Simulation summary

A single magnesium impurity atom in TaRu7 (P-6m2) was studied in r2SCAN (remark: it replaces Ru; with a chemical potential of 0.0 eV for the replaced atom), where its impurity solution energy relative to its pure element equals 0.60 eV.
A single gallium impurity atom in ζ-Fe2N-type W2C was studied in r2SCAN (remark: it replaces W; with a chemical potential of 0.0 eV for the replaced atom), where its impurity solution energy relative to its pure element equals 1.88 eV.